DFT results

thallous chloride (Cmcm) was studied in r2SCAN+rVV10, where its ΔEf equals -1.20 eV/atom. Measurements on TlCl (Pm-3m) find a formation enthalpy of -49.37 kcal/mol (298 K). Within r2SCAN+rVV10, Pt3 Se2 (P-3m1) is found to have a volume per atom of 20.0 Å³/atom. Ag1 Cu4 Y1 (F-43m) was studied in GAM (remark: without LO-TO splitting), where its highest optical phonon frequency at Γ equals 267 cm-1. Co5 Ni1 (Amm2) was studied in r2SCAN + SOC, where its anisotropy constant K equals 0.73 MJ/m³, its magnetocrystalline anisotropy energy equals 0.049 meV per magnetic atom, its magnetic hardness parameter equals 0.55, its theoretical (BH)_max equals 607 kJ/m³ and its spin magnetization equals 1.75 T. Hg1 P2 (R3m) was studied in GW (G0W0 from r2SCAN), where its calculated Eg^dir equals 1.38 eV, its quasi-particle pole strength at the valence band top equals 0.77, its quasiparticle renormalization factor Z at the CBM equals 0.78, its calculated band gap in the presence of spin-orbit coupling equals 1.03 eV and its calculated smallest direct gap including spin–orbit coupling (SOC) equals 1.31 eV. Within r2SCAN meta-GGA, Al1 Ni3 Pt4 (I4/mmm) is found to have a plasma frequency of 4.59 eV, a Fermi-surface rms average of vF of 3.74 ×10⁵ m/s, a ρ0λ product of 10.7 ×10⁻¹⁶ Ω m², a min. plasma freq. of 3.99 eV, a maximum Drude plasma frequency of 4.87 eV and an electrical resistivity times electron mean free path (ρ·λ) for transport along the best axis of 9.33 ×10⁻¹⁶ Ω m². As1 La1 Sr1 Te1 (R3m) was studied in r2SCAN+rVV10, where its mean Bader charge on strontium atoms equals 1.45 e, its mean Bader charge on lanthanum atoms equals 1.70 e, its mean Bader charge on arsenic atoms equals -1.80 e and its mean Bader charge on tellurium atoms equals -1.36 e. Ba2GdInSe5 (Cmc21) was studied in optB88-vdW, where its ΔEf equals -1.73 eV/atom. A configurationally random alloy of Sc2S0.35Se2.65 (Fddd) was studied in r2SCAN meta-GGA, where its alloy mixing energy E_mix equals 2.9 meV per atom, its symmetric Margules parameter W equals 0.046 eV per shared site, its ρ_calc equals 4.31 g/cm^3 and its relative excess volume V^E/V_Vegard equals 0.0 %. Within r2SCAN+rVV10, Dy3 Np1 Rb4 S8 (R-3m) is found to have a NV (300 K) of 1e+20 cm⁻³, a VB1–VB2 splitting in the spin channel of the VBM of 0.00 eV and an energy offset to the valence-band maximum of the other spin channel of 1.75 eV. Within r2SCAN+U shifted to the HSE06 gap, Co1 Ni1 O6 Y2 (P21/c) is found to have a calculated offset of the absorption onset above the band gap of 0.32 eV, an E_onset (direct absorption, α = 10/μm) of 2.14 eV, a coefficient of direct absorption for 589 nm light of 2.9 per μm and an ideal PCE at 0.5 μm absorber thickness (direct transitions only) of 17.2 %. Ta replacing Ti (Ta_Ti) in B11 TiAg (P4/nmm) (substitution level 1/16) was studied in rev-vdW-DF2, where its DOS within ~0.4 eV of EF equals 0.666 states/eV per atom. Se5 Tl5 U1 (C2/m) was studied in r2SCAN+rVV10, where its VB1–VB2 splitting in the spin channel of the VBM equals 0.00 eV. Within r2SCAN+rVV10 with HSE06 band edges, an In vacancy defect (v_In) in Al1 As2 In1 (R3m) (at the allowed chemical potentials that minimize its formation energy) (remark: further charges may be stable) is found to have an E_f(q = -3, EF = E_VBM) of 4.69 eV. Within r2SCAN meta-GGA, a Zn vacancy defect (v_Zn) in zinc-blende ZnSe is found to have an acceptor level (0/-) above Ev of 0.21 eV and a double acceptor level (-/2-) above Ev of 0.47 eV. O6 Pd1 Rb1 Te1 (P312) was studied in r2SCAN meta-GGA, where its abs(m_spin) on Pd (SOC) equals 0.24 μ_B and its net spin moment with SOC equals 1.00 μB per formula unit. rutile ruthenium oxide (+4.5% shear deformation between [100] and [001]) was studied in PBEsol+DMFT, where its long-time d-shell moment in the paramagnet (maximum over sites) equals 0.684 μ_B, its instantaneous d-shell moment (maximum over sites) equals 1.674 μ_B and its quasi-particle mass in units of the bare band mass equals 1.698. Within r2SCAN meta-GGA, V2CrRu (Fm-3m) is found to have a saturation magnetisation μ_0M_s of 0.002 T and a spin polarisation P(EF) of 63 %. the KTaxNb1−xO3 (x = 0.25)/NaTaO3 heterojunction on KTa0.25Nb0.75O3(001) was studied in a dielectric-dependent hybrid + SOC, where its VBO (KTa0.25Nb0.75O3 relative to NaTaO3) equals 0.090 eV, its calculated Eg(KTa0.25Nb0.75O3) equals 3.019 eV and its calculated Eg(NaTaO3) equals 4.054 eV. Within HSE06 hybrid DFT, Hf1 N4 Nb1 Ti2 (Pmm2) is found to have a calculated band gap of 0.00 eV. Within r2SCAN meta-GGA, Ni3 Pt4 Zn1 (I4/mmm) is found to have an ε″ (interband, 0.5 eV) of 112, an ε″ (interband, 0.75 eV) of 72, an ε″ (interband, 1 eV) of 50, an ε″ (interband, 1.25 eV) of 35, an ε″ (interband, 1.5 eV) of 28 and an ε″ (interband, 2 eV) of 22. Li2HgSiTe4 (I-42m) was studied in WC (remark: without LO-TO splitting), where its highest optical phonon frequency at Γ equals 375 cm-1. Hf3Ir5 (Cmmm) was studied in r2SCAN meta-GGA, where its ΔEf equals -0.94 eV/atom. Within TM, B2 RuGa (under biaxial strain of -0.75% in the (001) plane) is found to have a DOS within ~0.2 eV of EF of 0.862 states/eV per atom, an average vF of 4.931 10⁵ m/s, a strain energy of 1.897 meV per atom and an average in-plane stress (tensile positive) of -2.995 GPa. Pr2Co2Al (C2/c) was studied in r2SCAN meta-GGA, where its color coordinate L* equals 81, its CIELAB a* (+ red, − green) equals 1, its b* equals 0.00 and its C* (CIELAB color) equals 1. Within r2SCAN+rVV10, Ni3 P3 V1 (Cmc21) is found to have a ΔEf of -0.60 eV/atom. La1 Ni4 Si2 Sr1 (P-6m2) was studied in r2SCAN meta-GGA, where its σ_abs/V for a small spherical nanoparticle in water at λ = 400–700 nm equals 23 μm²/μm³ and its σ_abs/V for a small spherical nanoparticle in water at λ = 700–1350 nm equals 6.5 μm²/μm³. Sn2Sb2Te3S2 (Cm) was studied in DFT-LDA, where its calculated band gap equals 0.21 eV. C16H17NO4SZn (P21) was studied in r2SCAN + SOC, where its magnitude of the valence-band spin splitting equals 0.00 meV and its spin splitting of the conduction band equals 0.00 meV. Within r2SCAN+U, Bi1 K3 O9 Pu2 (C2) is found to have a volume per atom of 16.3 Å³/atom. Within r2SCAN+rVV10, cubic CaAuBi is found to have a plasma frequency of 1.74 eV, a Fermi-surface rms average of vF of 5.76 ×10⁵ m/s and a ρ0λ product of 95.9 ×10⁻¹⁶ Ω m². Within r2SCAN meta-GGA, H5 K3 Mn1 (I4/mcm) is found to have an antiferromagnetic ordering temperature of 50 K, a TMF of 86 K, a TCW of -92 K, an energy span of the magnon dispersion of 8.9 meV, a maximum spin wave speed c_max of 5.0 km/s and a minimum magnon velocity v_min of 1.4 km/s.